Computed values

r2SCAN+rVV10 and r2SCAN run on monoclinic HgCd2S3 [Cc, no. 9] finished: electron Frohlich coupling = 0.524, electron polaron binding = 15 meV, electron polaron mass = 0.12 m_e, hole Frohlich coupling = 1.34, hole polaron binding = 38 meV, hole polaron mass = 1.0 m_e
r2SCAN+SOC run on trigonal In2Ga2NSb3 [P3m1, no. 156], +1.2% shear strain between [11-20] and [0001] finished: density of states within about 0.2 eV of the Fermi level = 0.129 states/eV per atom
HSE06+D3 run on Al4Te3SeAt4 [P1], at 0.5 GPa finished: calculated band gap = 1.97 eV
r2SCAN + spin-orbit coupling run on orthorhombic scandium sesquitelluride (Sc2Te3) [Fddd, no. 70] (remark: The undoped crystal's own electrons and holes change the coefficient by 10 μV/K or more up to 10¹⁹ per cm³ at 300 K, up to 10²⁰ at 600 K and up to 10²⁰ at 900 K, and the second set's often at heavier doping and lower temperature too. Those values, of which some even have their sign reversed, hang on the overlap, and on giving electrons and holes the same relaxation time. r2SCAN can close a real gap. HSE06 gives these bands a gap of 0.26 eV) finished: undoped Seebeck coefficient with scattering by density of states (300 K) = 73 μV/K, undoped Seebeck coefficient with scattering by density of states (600 K) = 66 μV/K, undoped Seebeck coefficient with scattering by density of states (900 K) = 60 μV/K
r2SCAN meta-GGA run on orthorhombic Ga2SnO4 [Ama2, no. 40] (remark: without LO-TO splitting) finished: highest zone-center phonon frequency = 798 cm-1
time-dependent r2SCAN run on ScIr2B2 [Fddd] finished: main peak of electron energy loss by TDDFT = 23.5 eV
r2SCAN meta-GGA run on Na6W6O19(SeO3)2 [C2] finished: hole mass (along b) = 17 m_e
r2SCAN meta-GGA run on CaPt4Bi [F-43m] finished: reflectance (450 nm) = 56 %, reflectance (550 nm) = 46 %, reflectance (633 nm) = 62 %, reflectance (650 nm) = 64 %
HSE06 + spin-orbit coupling run on Ba2CaTeO6 [Fm-3m], electrons finished: highest power factor over relaxation time (300 K) = 2.7 ×10¹⁰ W/(m K² s), highest power factor over relaxation time (600 K) = 7.3 ×10¹⁰ W/(m K² s), highest power factor over relaxation time (900 K) = 13 ×10¹⁰ W/(m K² s)
HSE06 hybrid DFT run on CsB9H14 [P-1], (100) surface, ending in H (out of BH) over 2 H (out of B2H5), half a plane of H, half a plane of H, B2H3 (out of B2H5), B, B (out of BH) and BH, from the bulk band edges finished: surface electron affinity = 1.73 eV
r2SCAN meta-GGA run on Ba2GeN [P21/c] finished: volume = 30.6 Å³/atom
BEEF-vdW run on orthorhombic W3Mo2GeSi9 [Fmm2, no. 42], neutral point defect V_Mo, 45-atom cell finished: density of states within about 0.4 eV of the Fermi level = 0.148 states/eV per atom
r2SCAN+rVV10 run on cubic PdHg4 [Im-3m, no. 229] finished: volume = 24.2 Å³/atom
r2SCAN+rVV10 run on monoclinic CsRbSiO2S [C2/m, no. 12] finished: distance to the next valence band = 0.00 eV
r2SCAN meta-GGA run on orthorhombic YRh4Si2 [Pnma, no. 62], (101) surface plane, Si termination above Rh finished: work function = 4.43 eV
r2SCAN+rVV10 run on monoclinic C10H5Cl4NS2 [P21, no. 4] finished: elastic constant (C46) = -0.8 GPa
r2SCAN+rVV10 run on monoclinic ordered Ba0.2Ca0.8Te [C2/m, no. 12], at 300 K finished: cubic forces at classical thermal displacements percent of harmonic = 19, four phonon percent of heat carrying phonons scattering = 8, tunnelling percent of conductivity = 4
r2SCAN meta-GGA run on tetragonal Y2MnIr5B2 [P4/mbm, no. 127] finished: shear modulus = 84 GPa, Young's modulus = 223 GPa
G0W0@PBE run on monoclinic Hg3Se2Br2 [C2/m, no. 12], on the r2SCAN+rVV10 structure finished: calculated band gap = 2.41 eV; vs measured: band gap = 2.22 eV (direct)
HSE06 + spin-orbit coupling run on defect chalcopyrite cadmium gallium sulfide, CB electrons finished: Seebeck coefficient at 600 K (doping 1e+18 per cm³) = -400 μV/K, Seebeck coefficient at 600 K (doping 1e+19 per cm³) = -210 μV/K, Seebeck coefficient at 600 K (doping 1e+20 per cm³) = -70 μV/K
r2SCAN+rVV10 run on Cs2CuBr2Cl2 [Cmce] finished: magnetisation = 0.051 T
r2SCAN meta-GGA run on Sr2NiPt4Ga3 [P-4m2] finished: quadrupole coupling size (Ni) = 1.24 MHz, highest NQR line (Ni) = 0.622 MHz
MACE-MPA-0 (machine-learned potential) run on monoclinic La3AsP [C2/m, no. 12] finished: volume = 33.0 Å³/atom
MACE-MPA-0 (machine-learned potential) run on Sc3TiNiPt [P4/mmm], 1 + 1 superlattice finished: bulk modulus = 98 GPa
r2SCAN+rVV10 run on Hg3BeTe4 [P-43m] finished: mean Bader charge (Hg) = 0.17 e, mean Bader charge (Be) = 1.54 e, mean Bader charge (Te) = -0.51 e
HSE06 hybrid DFT run on AlB2-type yttrium diboride [P6/mmm, no. 191], point defect Se_B, 1 in 36 finished: substitution energy = -0.03 eV
r2SCAN with HSE06 band edges run on CuS/ZnO(000-1) contact (remark: this method failed its lab check) finished: electron barrier = 1.68 eV, hole barrier = 0.82 eV
r2SCAN meta-GGA run on tetragonal La2NiIr3Sn4 [P-4m2, no. 115] finished: formation energy = -0.63 eV/atom
r2SCAN meta-GGA run on cubic Ru2AlSn [Fm-3m, no. 225], (100) surface plane, a half layer of Ru termination above AlSn finished: work function = 3.97 eV
HLE17 run on tetragonal magnesium germanium nitride (MgGeN2) [I-42d, no. 122] finished: hole mass (harmonic mean over directions) = 0.648 m_e
r2SCAN+rVV10 run on monoclinic La3GaP [C2/m, no. 12] finished: net magnetic moment = 0.00 μB/atom
r2SCAN+rVV10 with HSE06 band edges run on monoclinic Rb2YScTe4 [P2/m, no. 10], point defect Zr_Sc finished: zero phonon line (hole capture at charge 0) = 1.14 eV, relaxation energy (hole capture at charge 0) = 0.25 eV, mean phonon energy (hole capture at charge 0) = 19 meV, lower bound on the Huang Rhys factor (hole capture at charge 0) = 13.0, classical barrier to nonradiative capture (hole capture at charge 0) = 0.82 eV, emission peak if radiative (hole capture at charge 0) = 0.90 eV